DFT results

Crystal  Space group  Functional  Result
Ti2AuGa  Cmmm  r2SCAN  cell volume V (8 atoms) 130.5 Å³
In4S4TeSe  Imm2  PET-OMAD-S (machine-learned potential)  cell volume V 616.8 Å³; number of formula units Z 2; volume per atom 30.84 Å³
ZnPbTe2  P-4m2  TPSS  cell volume V (4 atoms) 150.0 Å³; volume per atom 37.51 Å³
Cu8SnSi  P4/m  HSE06  cell volume V 129.4 Å³; number of formula units Z 1
ordered CaCd0.5Zn0.5Se2  I-42m  PET-OMat-S (machine-learned potential)  cell volume V 496.7 Å³; number of atoms in the cell 16
InGa5AsSb5  P3m1  AM05  cell volume V (12 atoms) 344.7 Å³
FeRuRhGa  F-43m  r2SCAN  cell volume V (Z = 4) 212.8 Å³
Ba7MgTa32O88  P312  r2SCAN  cell volume V 1705 Å³; number of atoms in the cell 128; volume per atom 13.32 Å³
wurtzite aluminum nitride  P63mc  MEAM (force field)  cell volume V (4 atoms) 41.76 Å³
PbCdSn2Se4  Cmmm  r2SCAN  cell volume V (16 atoms) 426.6 Å³
Hf3Ti2W  Cmmm  HSE06  cell volume V (Z = 2) 237.0 Å³
MgAg2SiSe4  I-42m  PET-MAD-S 1.6 (machine-learned potential)  cell volume V 402.0 Å³; number of formula units Z 2